Simulation summary

formula, space group, system, functional, remark, result
InSiTe, R-3m, free carriers (electrons), r²SCAN + spin-orbit coupling, "The undoped crystal's own electrons and holes change the coefficient by 10 μV/K or more up to 10¹⁸ per cm³ at 600 K and up to 10¹⁹ at 900 K, and the second set's often at heavier doping and lower temperature too. Those values hang on the gap, and on giving electrons and holes the same relaxation time. r2SCAN usually makes a gap too narrow. HSE06 gives these bands a gap of 0.78 eV", peak thermoelectric power factor per relaxation time at 300 K for a thermopower magnitude of 100 μV/K or more 16 ×10¹⁰ W/(m K² s)
TiS, P-6m2, electrons, r²SCAN + spin-orbit coupling, "The undoped crystal's own electrons and holes change the coefficient by 10 μV/K or more up to 10²¹ per cm³ at 300 K, up to 10²¹ at 600 K and up to 10²¹ at 900 K, and the second set's often at heavier doping and lower temperature too. Those values, of which some even have their sign reversed, hang on the overlap, and on giving electrons and holes the same relaxation time. r2SCAN can close a real gap. HSE06 gives these bands no gap", (S²σ/τ)_max at T = 300 K 0.042 ×10¹⁰ W/(m K² s); (S²σ/τ)_max at T = 600 K 0.78 ×10¹⁰ W/(m K² s); (S²σ/τ)_max at T = 900 K 2.3 ×10¹⁰ W/(m K² s)